Within revTPSS, In3AlP3Sb (space group Pmm2, orthorhombic) is found to have a unit cell volume of 212.7 Å³, a number of formula units Z of 1 and a volume per atom of 26.59 Å³.
Within r²SCAN+SOC, AgAuSn4 (space group P4/mmm) is found to have a unit cell volume (6 atoms) of 152.2 Å³.
Within DFT-r2SCAN, ScMgNiIn (space group F-43m, cubic) is found to have a unit cell volume of 276.2 Å³, a number of formula units Z of 4 and a volume per atom of 17.26 Å³.
NiCu2 (space group Fm-3m) was studied in DFT-r2SCAN, where its unit cell volume equals 158.0 Å³ and its number of formula units Z equals 4.
GeSb2Te4 (space group R3m, rhombohedral) was studied in rev-vdW-DF2, where its unit cell volume (hexagonal axes) equals 654.8 Å³ and its number of atoms in the cell equals 21.
Within GFN1-xTB (tight binding), Al3GaP4 (space group P-43m, cubic) is found to have a unit cell volume of 173.3 Å³ and a number of formula units Z of 1.
Within r²SCAN+rVV10, ScHf(CN2)2N (space group P3c1, trigonal) is found to have a unit cell volume of 684.7 Å³ and a number of formula units Z of 6.
Within SCAN, A15 Mo3Ge (space group Pm-3n) is found to have a unit cell volume (8 atoms) of 119.5 Å³ and a volume per atom of 14.93 Å³.
NaCuS (space group P4/nmm, tetragonal) was studied in PET-MAD-S 1.6 (machine-learned potential), where its unit cell volume (6 atoms) equals 99.30 Å³.
Within r²SCAN+rVV10, RuVO5 (space group P-1) is found to have a unit cell volume of 287.8 Å³, a number of formula units Z of 4 and a volume per atom of 10.28 Å³.
Within DFT-r2SCAN, ThCd2 (space group P6/mmm, hexagonal) is found to have a unit cell volume (3 atoms) of 76.23 Å³.
Within optB86b-vdW, BaMg2PtSi (space group I4mm, tetragonal) is found to have a unit cell volume (Z = 2) of 231.4 Å³.
Within DFT-HSE06, InAl2P2Bi (space group Imm2, orthorhombic) is found to have a unit cell volume (Z = 2) of 305.5 Å³.
MnFe2 (space group Fmmm, orthorhombic) was studied in DFT-PBEsol, where its unit cell volume equals 128.4 Å³ and its number of atoms in the cell equals 12.
AuAlSSe (space group P3m1, trigonal) was studied in DFT (LDA), where its unit cell volume (4 atoms) equals 90.16 Å³.
Within r²SCAN+D4, BaMgF4 (space group Cmc21, orthorhombic) is found to have a unit cell volume of 344.9 Å³, a number of formula units Z of 4 and a volume per atom of 14.37 Å³.